Calculated properties

1. CaFe2SiP (space group I4mm): PBEsol conventional cell volume 142.2 Å³, number of formula units Z 2, volume per atom 14.22 Å³
2. BiZrCd (space group No. 129): BEEF-vdW unit cell volume (Z = 2) 157.5 Å³
3. CdYb2S4 (space group No. 227): r2SCAN+D4 volume of the conventional unit cell 1361 Å³, number of formula units Z 8, volume per atom 24.30 Å³
4. TiZrSb2O (space group No. 12): SevenNet-0 (machine-learned potential) (remark: doubtful: it relaxed to a cell whose proportions differ from the given one's by over 8%) unit cell volume (20 atoms) 410.3 Å³
5. MoSSe (space group No. 164): GFN1-xTB (tight binding) (remark: doubtful: it relaxed to a cell whose proportions differ from the given one's by over 8%) cell volume V (Z = 4) 227.9 Å³
6. MnScGe (space group No. 139): PET-OMat-S (machine-learned potential) unit-cell volume 201.4 Å³, number of formula units Z 4, volume per atom 16.78 Å³
7. Cu3Mn2 (space group No. 12): PBEsol unit cell volume (Z = 2) 119.3 Å³
8. LiK2F3 (space group No. 15): PET-MAD-S 1.6 (machine-learned potential) volume of the conventional unit cell (Z = 4) 379.8 Å³
9. KO (space group No. 189): PBE cell volume V (12 atoms) 228.8 Å³
10. Cu3Ni4GeV16O48 (space group No. 5): r2SCAN conventional cell volume 1868 Å³, number of formula units Z 2
11. Pt4Ti4GeSi3 (space group No. 121): PET-OMAD-S (machine-learned potential) unit cell volume 402.4 Å³, number of atoms in the cell 24
12. Ca2In (space group Pnma): PET-MAD-S 1.6 (machine-learned potential) volume of the conventional unit cell (12 atoms) 384.1 Å³
13. AlIrMo6 (space group No. 200): r2SCAN+SOC conventional cell volume (8 atoms) 122.1 Å³
14. SrRhO3 (space group Imma): r2SCAN+D3(BJ)-ATM unit cell volume 241.1 Å³, number of atoms in the cell 20
15. Sn2GeSi5 (space group No. 111): SCAN unit cell volume 188.5 Å³, number of atoms in the cell 8
16. Li4NBr (space group No. 215): PBEsol unit cell volume 121.3 Å³, number of atoms in the cell 6
17. GaIn5Sb3As3 (space group No. 8): AM05 unit cell volume (24 atoms) 744.6 Å³
18. Sn (space group No. 96): PET-OMAD-S (machine-learned potential) unit cell volume 354.1 Å³, number of atoms in the cell 12
19. Be2Li2AsSb (space group No. 187): PBE+D3(BJ) volume of the conventional unit cell 96.75 Å³, number of formula units Z 1, volume per atom 16.12 Å³
20. SrO3 (space group No. 41): PBEsol volume of the conventional unit cell 225.6 Å³, number of atoms in the cell 16
21. Y2ON (space group No. 187): r2SCAN volume of the conventional unit cell 66.92 Å³, number of atoms in the cell 4
22. Zn3MgS4 (space group No. 215): r2SCAN+rVV10 conventional cell volume 160.7 Å³, number of formula units Z 1
23. Mn11Li5O24 (space group No. 12): r2SCAN+U unit cell volume (Z = 2) 827.2 Å³
24. Ta2KS4 (space group No. 10): r2SCAN+rVV10 unit cell volume 157.1 Å³, number of atoms in the cell 7
25. Mg7Pd2Ag (space group P3m1): MACE-MPA-0 (machine-learned potential) cell volume 206.8 Å³, number of formula units Z 1
26. La3Ag2NiGa2Sn (space group Imm2): PBEsol conventional cell volume 804.4 Å³, number of atoms in the cell 36
27. Ta5V7B8 (space group Amm2): r2SCAN cell volume V (Z = 2) 438.8 Å³, volume per atom 10.97 Å³
28. RuFeMgP2 (space group No. 119): r2SCAN unit-cell volume 139.4 Å³, number of formula units Z 2
29. MoLiCsF6 (space group No. 5): r2SCAN+U unit cell volume (Z = 2) 325.8 Å³
30. LiO2I (space group No. 138): BEEF-vdW unit cell volume 247.6 Å³, number of formula units Z 4
31. PbCo4Mn3 (space group No. 123): SevenNet-l3i5 (machine-learned potential) (remark: doubtful: it relaxed to a cell whose proportions differ from the given one's by over 8%) unit-cell volume (8 atoms) 106.4 Å³
32. aluminate sodalite Al6Cd4O12Te: r2SCAN cell volume 723.6 Å³, number of atoms in the cell 46